LiYbCd in P-6m2, no. 187 (uniaxial strain ε = -4.5% along [11-20]) was studied in r2SCAN meta-GGA (remark: doubtful), where its energy relative to the unstrained cell equals 6.180 meV/atom.
Within r2SCAN meta-GGA, LaCu2Ga in R-3m, no. 166 is found to have an absorption of a small sphere in water (400 to 700 nm) of 25 μm²/μm³ and an absorption of a small sphere in water (700 to 1350 nm) of 5.2 μm²/μm³.